Simulation summary

At the SevenNet-0 (machine-learned potential) level, CaO shows a unit cell volume (8 atoms) of 113.3 Å³ and a volume per atom of 14.16 Å³.
At the DFT-HSE06 level, Pd4SnSb (space group P4mm) shows a cell volume of 106.1 Å³ and a number of formula units Z of 1.
At the DFT-r2SCAN level, rhombohedral Ga2Au2Mg2Y (space group R-3m) shows a volume of the unit cell (hexagonal axes, 21 atoms) of 418.5 Å³.
At the DFT-HSE06 level, monoclinic AlGaIn2P4 (space group Cm) shows a volume of the conventional unit cell of 366.5 Å³, a number of formula units Z of 2 and a volume per atom of 22.91 Å³.
According to DFT-HSE06, rhombohedral InSiP (space group R3m) has a volume of the conventional unit cell (hexagonal axes, 18 atoms) of 426.2 Å³.
At the PET-MAD-S 1.6 (machine-learned potential) level, monoclinic Pb3SSeTe (space group P2_1/m) shows a volume of the conventional unit cell (12 atoms) of 422.7 Å³ and a volume per atom of 35.23 Å³.
According to DFT-r2SCAN, orthorhombic Ti4BN2 (space group Cmcm) has a unit cell volume (Z = 4) of 307.4 Å³ and a volume per atom of 10.98 Å³.
At the rev-vdW-DF2 level, hexagonal NbPbS2 (space group P6_3/mmc) shows a conventional cell volume (Z = 2) of 175.7 Å³ and a volume per atom of 21.96 Å³.
At the DFT-r2SCAN level, tetragonal InPt4PdGe (space group P4/mmm) shows a cell volume (Z = 1) of 113.9 Å³.
At the DFT-PBEsol level, monoclinic GaInCu2Se2Te2 (space group C2) shows a conventional cell volume of 406.4 Å³ and a number of formula units Z of 2.
According to vdW-DF2, monoclinic Pt2ZrHfSe4Te4 (space group Cm) has a volume of the conventional unit cell of 723.3 Å³ and a number of formula units Z of 2.
At the r2SCAN+rVV10 level, orthorhombic Cs3H2F4I (space group Amm2) shows a cell volume V of 467.4 Å³, a number of atoms in the cell of 20 and a volume per atom of 23.37 Å³.
At the PET-MAD-S 1.6 (machine-learned potential) level, hexagonal TiZrGe (space group P-62m) shows a unit cell volume of 168.2 Å³ and a number of atoms in the cell of 9.
According to PET-MAD-S 1.6 (machine-learned potential), tetragonal AlIn2As3 (space group I-4m2) has a unit-cell volume of 317.3 Å³ and a number of formula units Z of 2.
According to optB88-vdW, orthorhombic ReMo2NbS8 (space group Imm2) has a unit cell volume (Z = 2) of 447.6 Å³.
According to DFT (LDA), triclinic SrBa3N4Br2 (space group P1) has a cell volume of 222.9 Å³ and a number of formula units Z of 1.
According to DFT-PBE, GaAl3Sb4 (space group R3m) has a unit-cell volume (hexagonal axes) of 724.7 Å³, a number of formula units Z of 3 and a volume per atom of 30.20 Å³.
According to revPBE, hexagonal Zn2CdTe3 (space group P6_3mc) has a cell volume V (12 atoms) of 390.9 Å³ and a volume per atom of 32.58 Å³.
At the DFT-r2SCAN level, monoclinic Na3La2B3O9 (space group C2) shows a conventional cell volume (Z = 2) of 424.0 Å³ and a volume per atom of 12.47 Å³.
At the B3LYP level, monoclinic In2BaO4 (space group P2_1/c) shows a cell volume (Z = 8) of 856.2 Å³.
At the DFT-r2SCAN level, orthorhombic Al4ThSmPr (space group Pmmn) shows a cell volume of 362.7 Å³ and a number of atoms in the cell of 14.
According to DFT-r2SCAN, SrAgF4 (space group I4/mcm) has a conventional cell volume of 370.2 Å³ and a number of atoms in the cell of 24.
According to DFT-r2SCAN, orthorhombic NiNbP (space group Pnma) has a volume of the conventional unit cell (12 atoms) of 154.3 Å³.
At the r2SCAN+rVV10 level, trigonal WVS2Te2 (space group P3m1) shows a volume of the unit cell (6 atoms) of 129.9 Å³.
At the DFT-r2SCAN level, orthorhombic Ni3Sr2Si2 (space group Pmma) shows a unit cell volume of 265.7 Å³ and a number of formula units Z of 2.
At the EAM (force field) level, tetragonal PtPd5Fe2 (space group I4/mmm) shows a cell volume (Z = 2) of 222.8 Å³ and a volume per atom of 13.93 Å³.
According to DFT-HSE06, orthorhombic Mg3Hg2S2Te3 (space group Imm2) has a conventional cell volume (20 atoms) of 593.4 Å³ and a volume per atom of 29.67 Å³.
At the r2SCAN+U level, triclinic VZn3O5 (space group P-1) shows a unit cell volume of 378.4 Å³ and a number of atoms in the cell of 36.
At the r2SCAN+rVV10 level, LiBO2 (space group I-42d) shows a unit cell volume of 113.3 Å³, a number of atoms in the cell of 16 and a volume per atom of 7.080 Å³.
At the PBE+D3 level, trigonal Zn3Ba3AsPTeO14 (space group P3) shows a unit cell volume of 354.4 Å³ and a number of atoms in the cell of 23.
According to BKS (force field), tetragonal SiO2 (space group I4_1/amd) has a cell volume V of 98.38 Å³ and a number of formula units Z of 4.
According to SevenNet-l3i5 (machine-learned potential), La6As3Bi2Sb (space group C2/m) has a unit cell volume (24 atoms) of 793.4 Å³.